Formula; Symmetry; Functional; Result
tetragonal Pd9Cu2In; No. 123; DFT-r2SCAN; "unit-cell volume (12 atoms) 176.9 Å³; volume per atom 14.74 Å³"
orthorhombic MgIr3; No. 44; DFT (LDA); "cell volume (8 atoms) 112.1 Å³; volume per atom 14.02 Å³"